First-principles data

Within r2SCAN meta-GGA, a self-trapped hole (STH) in LiZn(CO3)(OH) (space group Pmn2_1) is found to have a trapping energy of 0.85 eV, a level above valence band of 2.24 eV, a distortion energy of 1.39 eV and a hopping barrier of 0.40 eV.

RuZr2N (space group Immm) was studied in AM05, where its density of states within about 0.2 eV of the Fermi level equals 0.968 states/eV per atom and its mean Fermi velocity equals 2.513 10⁵ m/s.

the (10-11) SrCuAs surface (space group P6_3/mmc) (half a layer of Sr termination above Cu) was studied in r2SCAN meta-GGA, where its outer atoms move out from slab middle (Sr) equals -0.30 Å.

Mg3ZnO4 (space group Pmmm) was studied in r2SCAN meta-GGA, where its mean Bader charge (Mg) equals 1.75 e, its mean Bader charge (Zn) equals 1.31 e and its mean Bader charge (O) equals -1.64 e.

HfSe2 (space group P-3m1) was studied in HSE06+D3, where its theoretical band gap equals 0.81 eV. Experiment gives it a band gap of 1.13 eV (CdI2 type, indirect, optical absorption).

Within PBEsol + SOC, Ni2AuSn4 (space group R-3m) is found to have an electron phonon coupling lambda of 0.30, a three lowest branches share of lambda of 24 %, a superconducting temperature of 0.00 K, a superconducting temperature anisotropic of 0.00 K, a Sommerfeld coefficient with phonon enhancement of 8.6 mJ/(K² mol of formula units) and a states of both spins at Fermi level of 0.40 per eV per atom.

Na2LiH2At (space group I4/mmm) was studied in HSE06 hybrid DFT (remark: doubtful: it includes the strain energy of another functional's geometry), where its energy of mixing from Na3H2At and Li3H2At in the I4/mmm structure equals -5.223 meV/atom.

Within r2SCAN+U, the (0001) surface of MnO (space group P63/mmc) (on: cation) is found to have an adsorption energy of CO on a metal or metalloid ion of -0.25 eV, an adsorption energy of H2O on a metal or metalloid ion of -0.50 eV and an adsorption energy of CO on a metal or metalloid ion less that of H2O of 0.25 eV.

Within r2SCAN+U, with PBEsol+U's ε∞, Fe2MoO6 (space group Pbcn) is found to have a highest vibration at Γ, with the longitudinal shift of 812 cm⁻¹.

Within r2SCAN+rVV10, Sb-121 Mossbauer data on Ba3Au4Sb4 (space group C2/m) is found to have a mean isomer shift against InSb of 0.43 mm/s.

TaRu on ZnTe(110) was studied in r2SCAN with HSE06 band edges (remark: this method failed its lab check), where its electron barrier equals 0.95 eV and its hole barrier equals 1.01 eV.

La3Rh2ZnGa2 (space group Ima2) was studied in DFT (PBEsol), where its density equals 7.735 g/cm³, its mean distance to the nearest neighbour equals 2.809 Å, its lattice constant a equals 8.118 Å, its lattice constant b equals 12.42 Å and its lattice constant c equals 7.046 Å.